Calculated properties

NaNbO3 [Pm-3m] was studied in PBE+D3(BJ)-ATM, where its volume of the unit cell (5 atoms) equals 62.04 Å³.
Within LDA, Sn2GeSiO8 [Cmm2] is found to have a volume of the conventional unit cell of 242.4 Å³ and a number of atoms in the cell of 24.
RbBiCl3F [Cm] was studied in PBEsol (remark: doubtful), where its unit cell volume (12 atoms) equals 354.2 Å³ and its volume per atom equals 29.52 Å³.
BaIr2Al5 [Immm] was studied in r²SCAN, where its cell volume equals 334.9 Å³ and its number of atoms in the cell equals 16.